| crystal | symmetry | method | remark | result |
|---|---|---|---|---|
| CaLuNO | No. 123 | HSE06 | - | total spin moment 0.00 μB per formula unit |
| Al2Si2Sr | No. 164 | r2SCAN | - | total magnetization per formula unit 0.00 μ_B |
| NiO6Sr2U | No. 12 | r2SCAN+U | - | total spin moment per formula unit 0.00 μB |
| CsO6PS | No. 4 | r2SCAN+rVV10 | - | total spin moment 0.00 μB per formula unit |
| BiP | No. 12 | r2SCAN | - | net magnetic moment 0.00 μB/formula unit |
| Ag16AuCd7O32Si8 | No. 1 | r2SCAN | the magnetic order is undecided | total magnetic moment per formula unit 1.00 μB |
| Fe3NiSb4 | No. 10 | r2SCAN | - | magnetic moment per formula unit 0.00 μB |
| Co8O(PO4)4Cl3 | P1 | HSE06 | - | total magnetic moment 1.00 μB per formula unit |
| In2GaAsSe3 | P3m1 | HSE06+D3 | - | total magnetic moment 0.00 μB per formula unit |
| UO2(OH)2·H2O | Pnc2 | r2SCAN+D4 | - | total magnetic moment 0.00 μB per formula unit |
| B4CaLaRu6 | No. 47 | r2SCAN | - | magnetic moment 0.00 μB per formula unit |
| Pt2Fe3 | I4/mmm | r2SCAN | - | total spin moment 9.54 μB per formula unit |
| N3TiV2 | No. 166 | r2SCAN | the magnetic order is undecided | magnetic moment 0.00 μB/formula unit |
| Co6H | No. 164 | r2SCAN | - | total spin moment per formula unit 0.00 μB |
| Y3Ge5 | Fdd2 | r2SCAN | - | total spin moment per formula unit 0.00 μB |
| BiIn15S48Sc16 | No. 1 | HSE06+D3 | - | total magnetic moment 0.00 μB per formula unit |